Computed values

formula, space group, theory, result
tetragonal Zr-Nb-Zn compound Zr₂NbZn, "P4/mmm, No. 123", r2SCAN, energy above hull (E_hull) 55 meV atom⁻¹; cohesive energy (E_coh) 4.93 eV per atom; N(EF) 1.07 per eV per atom; γ_bare 10.08 mJ/(mol K²); ρ 7.30 g cm⁻³
rhombohedral Fe-Rh compound Fe₄Rh, "R-3m, No. 166", r2SCAN, energy above hull (E_hull) 13 meV atom⁻¹; cohesive energy (E_coh) 4.94 eV per atom; N(EF) 0.38 per eV per atom; γ_bare 4.50 mJ/(mol K²); ρ 8.71 g cm⁻³
La14MgBi, P4/mmm, r2SCAN, energy above hull (E_hull) 32 meV atom⁻¹; cohesive energy (E_coh) 3.85 eV per atom; N(EF) 0.97 per eV per atom; γ_bare 36.6 mJ/(mol K²); ρ 6.35 g cm⁻³; DFT+SOC formation energy -0.154 eV per atom
Ti4CoIn3, P4/mmm, r2SCAN, energy above hull (E_hull) 47 meV atom⁻¹; cohesive energy (E_coh) 4.08 eV per atom; N(EF) 0.75 per eV per atom; γ_bare 14.08 mJ/(mol K²); ρ 7.01 g cm⁻³